r²SCAN gives intermetallic TiPd5Al in P4/mmm, #123 a cell volume (Z = 1) of 107.2 Å³.

PET-MAD-S 1.6 (machine-learned potential) predicts that Ag4Ti2SeSTe4 in Cm, #8 has a cell volume (24 atoms) of 691.9 Å³ and a volume per atom of 28.83 Å³.

HSE predicts that intermetallic MnPb in P2_13, #198 has a cell volume (Z = 4) of 190.5 Å³.

r²SCAN predicts that intermetallic TaWMo in Fmm2, #42 has a cell volume of 197.4 Å³, a number of atoms in the cell of 12 and a volume per atom of 16.45 Å³.

r²SCAN gives LiCa2LuO4 (lithium calcium lutetium oxide) in Fmm2, #42 a cell volume (32 atoms) of 410.9 Å³ and a volume per atom of 12.84 Å³.

MACE-MPA-0 (machine-learned potential) gives Au2CuIn in Pmmm a cell volume of 70.01 Å³ and a number of formula units Z of 1.

r2SCAN+D4 gives Heusler Pd2HfAl in Fm-3m, #225 a cell volume (16 atoms) of 258.7 Å³.

optB88-vdW gives intermetallic ScAg2In4 in P4/mmm, #123 a cell volume (Z = 1) of 158.2 Å³.

r²SCAN predicts that CaRu3C in Pm-3m has a cell volume of 70.35 Å³, a number of atoms in the cell of 5 and a volume per atom of 14.07 Å³.

DFT-LDA predicts that Bi2STeI2 in P3m1, #156 has a cell volume (Z = 1) of 201.1 Å³.

rev-vdW-DF2 gives SnHg3Se3Te in Pm a cell volume of 236.1 Å³, a number of atoms in the cell of 8 and a volume per atom of 29.52 Å³.

vdW-DF-cx predicts that SrCaS4 (strontium calcium sulfide) in P4/nbm, #125 has a cell volume of 264.1 Å³ and a number of formula units Z of 2.

r²SCAN gives intermetallic Er2Pt2In in P4/mbm, #127 a cell volume (10 atoms) of 215.4 Å³.

r²SCAN gives intermetallic KLi5Bi2 in P3m1, #156 a cell volume (8 atoms) of 210.3 Å³.

GGA-PBEsol gives PbSi3CGe3 in Pmm2, #25 a cell volume (Z = 1) of 162.4 Å³.

PET-OMat-S (machine-learned potential) gives intermetallic Ni4CuAl3 in P4/mmm, #123 a cell volume of 94.28 Å³ and a number of formula units Z of 1.

GGA-PBE predicts that intermetallic MnFe2Pt in P3m1, #156 (remark: doubtful) has a cell volume of 51.20 Å³ and a number of atoms in the cell of 4.

r2SCAN+U gives ScTiOsO6 (scandium titanium osmium oxide) in P4_2nm, #102 a cell volume (18 atoms) of 200.2 Å³.

GGA-PBEsol predicts that K2LiYb3S6 in C2/m has a cell volume of 554.1 Å³ and a number of atoms in the cell of 24.

GGA-PBE gives Co3NiSi4 (cobalt nickel silicide) in R3, #146 a cell volume (hexagonal axes, 24 atoms) of 263.7 Å³.

GGA-PBE predicts that rock-salt BaTe in Fm-3m has a cell volume of 352.6 Å³, a number of formula units Z of 4 and a volume per atom of 44.08 Å³.

GGA-PBEsol gives ZrNb2N (zirconium niobium nitride) in P4/nmm, #129 a cell volume (Z = 2) of 119.9 Å³.

GGA-PBEsol gives Sn3Ge2Si3 in P3m1, #156 a cell volume (8 atoms) of 205.7 Å³.

HSEsol predicts that β-Ga2Se3 in Cc has a cell volume (20 atoms) of 486.2 Å³ and a volume per atom of 24.31 Å³.

r²SCAN gives Sr4CaCdO6 (strontium calcium cadmium oxide) in C2/m, #12 a cell volume of 379.3 Å³ and a number of formula units Z of 2.

GGA-PBEsol predicts that CaMgSe2 (calcium magnesium selenide) in Cmcm, #63 has a cell volume (Z = 4) of 399.0 Å³ and a volume per atom of 24.94 Å³.

r²SCAN predicts that Sc4As3Sb in Cmmm has a cell volume of 348.7 Å³ and a number of formula units Z of 2.

r²SCAN predicts that Mn2AsTe in P-6m2 has a cell volume of 83.40 Å³, a number of atoms in the cell of 4 and a volume per atom of 20.85 Å³.

r²SCAN predicts that intermetallic Cs2MgSn4 in F-43m, #216 has a cell volume of 1167 Å³ and a number of formula units Z of 4.

TM predicts that intermetallic Pd3Sn in Fm-3m, #225 has a cell volume of 253.8 Å³ and a number of atoms in the cell of 16.

HSE06+D3 gives BaCdPF in P4/nmm, #129 a cell volume of 171.0 Å³ and a number of formula units Z of 2.

GGA-PBE gives IrCoAl2 in P21 a cell volume (8 atoms) of 106.8 Å³.